DFT results

## monoclinic InTaO4
r2SCAN meta-GGA results
depth of the electron polaron state below the conduction band minimum: 0.67 eV
self-trapping energy of the electron polaron: 0.04 eV
depth of the self-trapped electron level on Ta: 0.00 eV

## Ba3SrNb2O9 (No. 194)
r2SCAN meta-GGA results
depth of the electron polaron state below the conduction band minimum: 1.95 eV
self-trapping energy of the electron polaron: 0.79 eV
depth of the self-trapped electron level on Nb: 1.95 eV